Calculations on YTi2Co3 in P4/mmm with r2SCAN meta-GGA yield an E_hull of 40 meV atom⁻¹, a cohesive energy of 4.88 eV atom⁻¹, a D(EF) of 0.35 per eV per atom, a bare electronic specific heat coefficient γ of 4.92 mJ/(mol K²) and a calculated density of 6.63 g/cm3. Calculations on Ba3YIn2O6 in P-3m1 with r2SCAN meta-GGA yield an E_hull of 57 meV atom⁻¹, a cohesive energy of 5.23 eV atom⁻¹, a D(EF) of 0.23 per eV per atom, a bare electronic specific heat coefficient γ of 6.6 mJ/(mol K²) and a calculated density of 5.92 g/cm3. With r2SCAN+rVV10, we obtain for PdN2Se in Cmcm an E_hull of 118 meV atom⁻¹, a cohesive energy of 4.28 eV atom⁻¹, a D(EF) of 0.16 per eV per atom, a bare electronic specific heat coefficient γ of 1.48 mJ/(mol K²) and a calculated density of 3.83 g/cm3. With r2SCAN meta-GGA, we obtain for Mn2Pd5Zn in Pbam an E_hull of 0.0 meV atom⁻¹, a cohesive energy of 4.06 eV atom⁻¹, a D(EF) of 0.24 per eV per atom, a bare electronic specific heat coefficient γ of 4.48 mJ/(mol K²) and a calculated density of 10.05 g/cm3.